Calculated properties

formula	symmetry	system	functional	remark	result
amorphous Si3N4	-	Li on Si's site, mean over sites	r2SCAN	the same calculation in HSE06 failed its lab check in oxides; a learned potential made the glass	trap level E<sub>t</sub> − E<sub>v</sub> (−/2−) 1.47 eV; trap level E<sub>t</sub> − E<sub>v</sub> (2−/3−) 1.82 eV; trap level E<sub>t</sub> − E<sub>v</sub> (−/3−) 1.65 eV
Ga2SiS	I-42d	interstitial Si	HSE06	further charges may be stable	trap level E<sub>t</sub> − E<sub>v</sub> (2+/+) 0.65 eV; trap depth E<sub>c</sub> − E<sub>t</sub> (2+/+) 1.47 eV; trap level E<sub>t</sub> − E<sub>v</sub> (+/0) 1.03 eV; trap depth E<sub>c</sub> − E<sub>t</sub> (+/0) 1.09 eV; trap level E<sub>t</sub> − E<sub>v</sub> (0/2−) 1.49 eV; trap depth E<sub>c</sub> − E<sub>t</sub> (0/2−) 0.63 eV
sapphire (Al<sub>2</sub>O<sub>3</sub>)	-	Al vacancy complexed with Ca replacing Al	PBE0	Ca_Al–v_Al(-1) can rearrange into a lower defect; Ca_Al–v_Al can rearrange into a lower defect	trap level E<sub>t</sub> − E<sub>v</sub> (−/2−) 2.05 eV
MgAs2	I4122	Se on As's site	HSE06	-	trap level E<sub>t</sub> − E<sub>v</sub> (+/0) 1.36 eV; trap depth E<sub>c</sub> − E<sub>t</sub> (+/0) 0.13 eV; trap level E<sub>t</sub> − E<sub>v</sub> (0/−) 1.45 eV; trap depth E<sub>c</sub> − E<sub>t</sub> (0/−) 0.04 eV
SrY2O4	Cmcm	Cl on O's site, site 4c at 0 0.45 0.25	r2SCAN with HSE06 band edges	-	trap level E<sub>t</sub> − E<sub>v</sub> (+/0) 4.67 eV; trap depth E<sub>c</sub> − E<sub>t</sub> (+/0) 0.03 eV
marcasite-type FeSe<sub>2</sub>	Pnnm	O replacing Se	r2SCAN with HSE06 band edges	further charges may be stable	trap level E<sub>t</sub> − E<sub>v</sub> (2+/0) 0.49 eV; trap depth E<sub>c</sub> − E<sub>t</sub> (2+/0) 1.10 eV; trap level E<sub>t</sub> − E<sub>v</sub> (0/−) 0.91 eV; trap depth E<sub>c</sub> − E<sub>t</sub> (0/−) 0.68 eV; trap level E<sub>t</sub> − E<sub>v</sub> (−/2−) 1.43 eV; trap depth E<sub>c</sub> − E<sub>t</sub> (−/2−) 0.17 eV
ordered CuGa<sub>0.5</sub>Al<sub>0.5</sub>Te<sub>2</sub>	I-4	Si replacing Ga	DD-RSH-CAM	-	trap level E<sub>t</sub> − E<sub>v</sub> (+/0) 1.33 eV; trap depth E<sub>c</sub> − E<sub>t</sub> (+/0) 0.57 eV; trap level E<sub>t</sub> − E<sub>v</sub> (0/−) 1.38 eV; trap depth E<sub>c</sub> − E<sub>t</sub> (0/−) 0.52 eV
MgGeP2	I-42d	Sb on Ge's site	r2SCAN with HSE06 band edges	-	trap level E<sub>t</sub> − E<sub>v</sub> (+/0) 1.64 eV; trap depth E<sub>c</sub> − E<sub>t</sub> (+/0) 0.47 eV; trap level E<sub>t</sub> − E<sub>v</sub> (0/−) 1.84 eV; trap depth E<sub>c</sub> − E<sub>t</sub> (0/−) 0.27 eV
ordered Sc<sub>0.125</sub>Al<sub>0.875</sub>N	Cm	Al vacancy, Wyckoff position 2a (0.51, 0, 0.01)	r2SCAN with HSE06 band edges	further charges may be stable	trap level E<sub>t</sub> − E<sub>v</sub> (3+/2+) 1.18 eV; trap depth E<sub>c</sub> − E<sub>t</sub> (3+/2+) 4.17 eV; trap level E<sub>t</sub> − E<sub>v</sub> (2+/0) 1.35 eV; trap depth E<sub>c</sub> − E<sub>t</sub> (2+/0) 4.00 eV; trap level E<sub>t</sub> − E<sub>v</sub> (0/−) 1.52 eV; trap depth E<sub>c</sub> − E<sub>t</sub> (0/−) 3.83 eV
Sr2AlGeP	P21/m	Li on Sr's site, site 2e at 0.18 0.25 0.4	HSE06	-	trap level E<sub>t</sub> − E<sub>v</sub> (0/−) 0.00 eV; trap depth E<sub>c</sub> − E<sub>t</sub> (0/−) 0.68 eV
amorphous Si4O5N2	-	N vacancy, mean over sites	r2SCAN	the same calculation in HSE06 failed its lab check in oxides; a learned potential made the glass	trap level E<sub>t</sub> − E<sub>v</sub> (2+/+) -0.59 eV; trap level E<sub>t</sub> − E<sub>v</sub> (+/0) 1.99 eV; trap level E<sub>t</sub> − E<sub>v</sub> (0/−) 2.62 eV; trap level E<sub>t</sub> − E<sub>v</sub> (+/−) 2.30 eV
Sr<sub>2</sub>Al<sub>2</sub>O<sub>5</sub>	Ima2	Cl replacing O, Wyckoff position 8c at (0.14, 0.05, 0.49)	r2SCAN with HSE06 band edges	-	trap level E<sub>t</sub> − E<sub>v</sub> (+/0) 4.00 eV; trap depth E<sub>c</sub> − E<sub>t</sub> (+/0) 0.57 eV; trap level E<sub>t</sub> − E<sub>v</sub> (0/−) 4.17 eV; trap depth E<sub>c</sub> − E<sub>t</sub> (0/−) 0.40 eV
HfO2	Pca21	Ti on Hf's site next to a vacancy of Hf	HSE06	the host may rearrange around Ti_Hf–v_Hf(0); the host may rearrange around Ti_Hf–v_Hf(-1); Ti_Hf–v_Hf can rearrange into a lower defect	trap level E<sub>t</sub> − E<sub>v</sub> (0/−) 1.64 eV; trap depth E<sub>c</sub> − E<sub>t</sub> (0/−) 4.44 eV
AlN	-	H interstitial defect	HSE06	-	trap level E<sub>t</sub> − E<sub>v</sub> (+/−) 3.23 eV; trap depth E<sub>c</sub> − E<sub>t</sub> (+/−) 2.37 eV
rock-salt PbTe	Fm-3m	Te vacancy	r2SCAN+rVV10 with HSE06 band edges	further charges may be stable	trap level E<sub>t</sub> − E<sub>v</sub> (2+/0) 0.68 eV; trap depth E<sub>c</sub> − E<sub>t</sub> (2+/0) 0.47 eV
Ge4Se9	Pca21	I on Se's site, site 4a at 0.15 0.3 0.09	r2SCAN+rVV10 with HSE06 band edges	-	trap level E<sub>t</sub> − E<sub>v</sub> (+/0) 1.18 eV; trap depth E<sub>c</sub> − E<sub>t</sub> (+/0) 1.10 eV; trap level E<sub>t</sub> − E<sub>v</sub> (0/−) 1.32 eV; trap depth E<sub>c</sub> − E<sub>t</sub> (0/−) 0.95 eV
PbIBr	Pnma	Bi replacing Pb	HSE06	further charges may be stable	trap level E<sub>t</sub> − E<sub>v</sub> (+/−) 2.38 eV; trap depth E<sub>c</sub> − E<sub>t</sub> (+/−) 0.88 eV; trap level E<sub>t</sub> − E<sub>v</sub> (−/3−) 2.68 eV; trap depth E<sub>c</sub> − E<sub>t</sub> (−/3−) 0.58 eV
BaIn2O4	P21/m	K on Ba's site	DD-RSH-CAM	further charges may be stable	trap level E<sub>t</sub> − E<sub>v</sub> (0/−) 1.68 eV; trap depth E<sub>c</sub> − E<sub>t</sub> (0/−) 3.34 eV
BaPdTeO<sub>6</sub>	P312	La replacing Ba	HSE06	-	trap level E<sub>t</sub> − E<sub>v</sub> (+/0) 2.38 eV; trap depth E<sub>c</sub> − E<sub>t</sub> (+/0) 0.94 eV
ZnInGaO<sub>4</sub>	R3m	Ti replacing In	DD-RSH-CAM	further charges may be stable	trap level E<sub>t</sub> − E<sub>v</sub> (+/0) 3.49 eV
pyrite-type SnO2	Pa-3	O vacancy	HSE06	further charges may be stable	trap level E<sub>t</sub> − E<sub>v</sub> (2+/+) 2.54 eV; trap depth E<sub>c</sub> − E<sub>t</sub> (2+/+) 0.02 eV; trap level E<sub>t</sub> − E<sub>v</sub> (+/0) 2.57 eV; trap depth E<sub>c</sub> − E<sub>t</sub> (+/0) 0.00 eV
baddeleyite (ZrO<sub>2</sub>)	-	H interstitial defect complexed with Cl replacing O	PBE0	-	trap level E<sub>t</sub> − E<sub>v</sub> (4+/2+) 0.77 eV; trap level E<sub>t</sub> − E<sub>v</sub> (2+/0) 4.20 eV; trap level E<sub>t</sub> − E<sub>v</sub> (0/−) 5.33 eV
2H-MoS2	P63/mmc	F on S's site next to a vacancy of S	HSE06	at or just beyond a band edge in HSE06	trap level E<sub>t</sub> − E<sub>v</sub> (−/2−) 1.44 eV; trap depth E<sub>c</sub> − E<sub>t</sub> (−/2−) 0.00 eV
BaSr<sub>2</sub>GaO<sub>4</sub>F	I4/mcm	F vacancy	r2SCAN with HSE06 band edges	-	trap level E<sub>t</sub> − E<sub>v</sub> (+/0) 3.64 eV; trap depth E<sub>c</sub> − E<sub>t</sub> (+/0) 2.09 eV; trap level E<sub>t</sub> − E<sub>v</sub> (0/−) 5.06 eV; trap depth E<sub>c</sub> − E<sub>t</sub> (0/−) 0.67 eV